Calculated properties

orthorhombic LiB2N2 (#71); r2SCAN; cell volume V (20 atoms): 193.8 Å³; volume per atom: 9.690 Å³
monoclinic Cr8NiCd3S16 (#9); r2SCAN; cell volume V: 2099 Å³; number of atoms in the cell: 112
tetragonal TiHfN2O (#107); BLYP+U; cell volume V: 164.5 Å³; number of formula units Z: 2
CaNiSi4O10 (P2); r2SCAN+U; cell volume V: 816.0 Å³; number of atoms in the cell: 64
GaN; AM05; cell volume V (Z = 2): 45.61 Å³; volume per atom: 11.40 Å³
ordered Hf0.5Zr0.5O2 (#119); MACE-MPA-0 (machine-learned potential); cell volume V: 175.6 Å³; number of atoms in the cell: 12
Sr2Ga2O5 (P21/c); r2SCAN; cell volume V: 548.3 Å³; number of atoms in the cell: 36
monoclinic CrLiGeS3 (#11); r2SCAN+rVV10; cell volume V: 213.8 Å³; number of formula units Z: 2
CaC4O4 (I41/amd); PBEsol; cell volume V (36 atoms): 486.3 Å³
triclinic PNTe (#2); r2SCAN+rVV10; cell volume V (Z = 20): 1297 Å³; volume per atom: 21.61 Å³
rhombohedral ZnPbSeTe (#160); PBE; cell volume V (hexagonal axes): 418.9 Å³; number of formula units Z: 3; volume per atom: 34.91 Å³
Sc32AuSb31 (Im-3m); r2SCAN; cell volume V: 3012 Å³; number of atoms in the cell: 128; volume per atom: 23.53 Å³
triclinic Be2SiGePSbAs2 (#1); PBEsol; cell volume V: 317.2 Å³; number of formula units Z: 2
Ti8Ir3Ag (P4/mmm); PBEsol; cell volume V: 184.6 Å³; number of atoms in the cell: 12; volume per atom: 15.38 Å³
trigonal Mg2SiO4 (#164); r2SCAN; cell volume V (14 atoms): 145.9 Å³
MoPd2 (Immm); r2SCAN; cell volume V: 88.80 Å³; number of formula units Z: 2
FeSi-type RuSi (P213); PBEsol; cell volume V (8 atoms): 103.2 Å³; volume per atom: 12.90 Å³
orthorhombic PtNa2O2 (#71); r2SCAN; cell volume V: 135.2 Å³; number of atoms in the cell: 10
orthorhombic Fe2Ge (#63); r2SCAN; cell volume V: 151.7 Å³; number of atoms in the cell: 12
triclinic ordered Sb2S1.5Te1.5 (#1); PET-OMAD-S+D3(BJ) (machine-learned potential); cell volume V: 259.8 Å³; number of atoms in the cell: 10
cubic MoKCs2F6 (#225); PBEsol; cell volume V: 766.4 Å³; number of atoms in the cell: 40
orthorhombic Al15Nb3Ti2 (#71); r2SCAN; cell volume V: 628.8 Å³; number of atoms in the cell: 40
rhombohedral BiSiTe3 (#148); r2SCAN+rVV10; cell volume V (hexagonal axes): 1009 Å³; number of atoms in the cell: 30
rhombohedral Na7CN2 (#166); r2SCAN; cell volume V (hexagonal axes): 3356 Å³; number of formula units Z: 12
rhombohedral Sc2LuTiO6 (#155); PBE; cell volume V (hexagonal axes): 371.8 Å³; number of formula units Z: 3
tetragonal Mn2BaAs2 (#139); optB86b-vdW; cell volume V: 216.3 Å³; number of formula units Z: 2; volume per atom: 21.63 Å³
monoclinic CoCuS2 (#11); LDA; cell volume V (8 atoms): 121.1 Å³
cubic B3AlN4 (#215); RPBE; cell volume V (8 atoms): 57.66 Å³
monoclinic Li4SeO5 (#15); PBEsol; cell volume V (Z = 4): 388.2 Å³
trigonal W3VCN3 (#156); PBEsol; cell volume V: 78.27 Å³; number of atoms in the cell: 8; volume per atom: 9.784 Å³
cubic Ti3Te (#223); PET-OMat-S (machine-learned potential); cell volume V (Z = 2): 140.8 Å³; volume per atom: 17.61 Å³
LaAu2Cd (Fm-3m); r2SCAN; cell volume V (Z = 4): 370.7 Å³